Calculated properties

trigonal AlN<sub>2</sub>Sc (space group P3m1), biaxial ε<sub>∥</sub> = +1.2%, (0001) plane by PBEsol -> lowest zone-center optical phonon frequency (negative if imaginary) 219.3 cm-1, average κ<sub>L</sub> at 300 K 62.90 W/(m·K), basal-plane (⊥ c) lattice thermal conductivity at T = 300 K 65.58 W/(m·K), lattice contribution to the c-axis thermal conductivity at 300 K 57.54 W/(m·K), orientation-averaged phonon thermal conductivity at 300 K for isotopically pure material 62.93 W/(m·K)
orthorhombic SbScSe<sub>3</sub> (space group Pnma) by r2SCAN+rVV10 -> formation energy per atom -1.13 eV per atom
orthorhombic PtSeSn (space group Pca2<sub>1</sub>) by r2SCAN -> κ<sub>L</sub> (avg., isotopically pure, 300 K, r2SCAN-BTE) 9.97 W/(m·K), Γ<sub>4ph</sub>/Γ<sub>total</sub> of heat-carrying phonons at 300 K (r2SCAN, BTE) 3 %
hexagonal CrRbTe<sub>3</sub> (space group P6<sub>3</sub>/mmc) by PBE -> theoretical density 5.09 g cm⁻³, energy above the convex hull of competing phases 81 meV atom⁻¹, cohesive energy E<sub>c</sub> 2.82 eV per atom, DOS at E<sub>F</sub> 0.74 per eV per atom
B2 MgY, uniaxial [110] strain of +0.8% by PBEsol -> lowest zone-center optical phonon frequency (negative if imaginary) 225.6 cm-1, electron-phonon coupling strength λ 0.514, electron mean free path at 300 K 2.686 nm
rhombohedral CdCs<sub>2</sub>O<sub>6</sub>S<sub>2</sub> (space group R-3m) by HSE06@PBE -> calculated direct band gap 5.187 eV
LiSrPd (space group P-6m2) by r2SCAN -> magnetic moment 0.00 μB/atom
trigonal CaCl<sub>6</sub>Cs<sub>2</sub>Mg (space group P-3m1) by r2SCAN+rVV10 -> calculated E<sub>gap</sub> 5.94 eV
LiNi2Al3 (space group P-3m1) by r2SCAN -> theoretical density 4.68 g cm⁻³, cohesive energy E<sub>c</sub> 4.15 eV per atom, DOS at E<sub>F</sub> 0.255 per eV per atom
trigonal H<sub>2</sub>IrLi<sub>3</sub> (space group P-3m1) by r2SCAN -> magnetic moment 0.00 μB/atom
LaSeS (space group P21/c) by DD-r2SCANH with spin-orbit coupling -> calculated E<sub>gap</sub> 0.43 eV
SnSi (space group Imm2) by r2SCAN+rVV10 -> cell volume per atom 28.3 Å3/atom
trigonal F<sub>2</sub>Na<sub>3</sub> (space group P-3m1) by PBE -> formation energy per atom -2.11 eV per atom
orthorhombic CrNiSi (space group Cmcm) by r2SCAN -> compression modulus 169 GPa
tetragonal Ba<sub>2</sub>FInO<sub>3</sub> (space group P4/nmm) by r2SCAN+rVV10 -> theoretical density 6.32 g cm⁻³, energy above the convex hull of competing phases -24 meV atom⁻¹, cohesive energy E<sub>c</sub> 5.24 eV per atom
monoclinic BiCdIO<sub>2</sub> (space group Cc) by r2SCAN+rVV10 -> magnetic moment 0.00 μB/atom